TaV2Te6 (space group C2/m) by r²SCAN+rVV10 => exfoliation energy of the unrelaxed monolayer 26.7 meV/Å², layer-to-layer distance in the crystal 6.57 angstrom, shortest interatomic distance between layers 3.69 angstrom
Cs(NH<sub>3</sub>)<sub>2</sub>Cl (space group C2/c) by r²SCAN+rVV10 => exfoliation energy of the unrelaxed monolayer 23.0 meV/Å², layer-to-layer distance in the crystal 6.32 angstrom, shortest interatomic distance between layers 2.33 angstrom